First-principles data

We ran r2SCAN with HSE06 band edges on cubic ordered Ba₀.₂₅Sr₀.₇₅F₂ (Pm-3m) (remark: only lower bounds) and found that its Fermi-level limit for hole doping measured upward from the top of the valence band is 0.06 eV and its n-type Fermi-level limit below the conduction band edge is 0.33 eV. We ran r2SCAN+U on orthorhombic La₃PuO₇ (Cmcm) and found that its absolute value of the spin moment μS at the Pu site (SOC included) is 2.59 μB and its total spin moment (SOC included) is 2.84 μB per formula unit. When trigonal Nb₃SBr₇ (P3m1) is calculated with r2SCAN+rVV10, the one-dimensional r.m.s. amplitude of vibration of niobium atoms at 0 K is 0.036 Å, the one-dimensional r.m.s. amplitude of vibration of sulfur atoms at 0 K is 0.047 Å and the one-dimensional r.m.s. amplitude of vibration of bromine atoms at 0 K is 0.044 Å. When rhombohedral Hf₂VMo₂ (R-3m) is calculated with PET-MAD-S 1.6 (machine-learned potential), the Hill shear modulus is 53.93 GPa, the modulus of elasticity (Hill average) is 145.2 GPa, the elastic constant C11 is 225.2 GPa, the elastic constant C12 is 131.4 GPa, the elastic constant C13 is 112.9 GPa and the elastic constant C33 is 251.2 GPa. When a neutral oxygen monovacancy (on the site with bonds of Zr 2.03, Hf 2.13, Zr 2.16 Å) in ordered ferroelectric Hf₀.₅Zr₀.₅O₂ (neutral) is calculated with RPA+ on r2SCAN's orbitals (remark: this method missed its lab check), the formation energy relative to ½ O₂(g) is 6.71 eV. When interstitial chlorine in glassy Nb₂O₅ is calculated with HSE06 (remark: this method failed its lab check; a learned potential made the glass), the site-to-site spread (1σ) of the (+1/0) transition level above the valence band maximum is 0.40 eV, the site-to-site spread (1σ) of the (0/-1) transition level above the valence band maximum is 0.31 eV and the site-to-site spread (1σ) of the (+1/-1) transition level above the valence band maximum is 0.28 eV. We ran r2SCAN on rhombohedral BaPdAgAu (R3m) and found that its mean Bader effective charge QB of Ba is 1.33 e, its mean Bader effective charge QB of Pd is -0.51 e, its mean Bader effective charge QB of Ag is -0.13 e and its mean Bader effective charge QB of Au is -0.69 e. When orthorhombic Ag₄As₂O₅ (Pnna) is calculated with derived from DFT (r2SCAN), the r2SCAN mean-field band gap underlying one-shot GW is 2.13 eV. We ran r2SCAN on tetragonal Y₂AgGa₂ (P4/mbm) and found that its resistivity × MFP, worst axis is 18.1 ×10⁻¹⁶ Ω m². We ran HSE06 on KCaSF (Pnma) and found that its calculated Eg is 4.06 eV. When the (10-10) face of hexagonal Mn₅Ge₃ (P6₃/mcm) (outermost layer Ge, subsurface Mn) is calculated with r2SCAN, the electron work function is 4.76 eV. When trigonal Li₃HoP₂ (P-3m1) is calculated with r2SCAN+rVV10, the formation enthalpy is -1.16 eV atom⁻¹.